monoclinic hafnium oxide, nitrogen-fluorine pair (N_O–F_i) by HSE06 (remark: N_O–F_i(+4) can rearrange into a lower defect; the host may rearrange around N_O–F_i(+4); N_O–F_i can rearrange into a lower defect) => total spin moment for q = +4 0 μB
gallium nitride, calcium-vacancy pair (Ca_Ga–V_Ga) by HSE06 (remark: the host may rearrange around Ca_Ga–v_Ga(0); Ca_Ga–v_Ga can rearrange into a lower defect) => total spin moment for q = 0 0 μB
gallium phosphide, magnesium-oxygen pair (Mg_Ga–O_P) by HSE06 => total spin moment for q = 0 0 μB, total spin moment for q = -1 1 μB, total spin moment for q = -2 0 μB
4H-silicon carbide, nitrogen-titanium pair (N_C–Ti_Si) by HSE06 => total spin moment for q = +1 0 μB, total spin moment for q = 0 1 μB
IGZO [P2/m], gallium-hydrogen pair (Ga_Zn–H_i), an ordered alloy by HSE06 => total spin moment for q = +2 0 μB
rutile GeO2 [P42/mnm], Ga on Ge's site next to a vacancy of O by HSE06 => total spin moment for q = +1 0 μB, total spin moment for q = -1 0 μB
gallium arsenide, boron-beryllium pair (B_Ga–Be_Ga) by HSE06 => total spin moment for q = -1 0 μB
cubic diamond (carbon), substitutional oxygen impurity (O_C) by HSE06 => total spin moment for q = +2 0 μB, total spin moment for q = +1 1 μB, total spin moment for q = -1 1 μB, total spin moment for q = -2 0 μB